Computed values

Formula  Space group  Theory  Remark  Result
rock-salt LiBr  Fm-3m  LDA  -  unit-cell volume (8 atoms) 151.5 Å³
Fe$_3$N$_4$  Fd-3m  AM05+U  doubtful  unit-cell volume 544.6 Å³; number of atoms in the cell 56; volume per atom 9.724 Å³